First-principles data

GeSiS3 (space group P21); r2SCAN+rVV10; cell volume (20 atoms) 484.4 Å³; volume per atom 24.22 Å³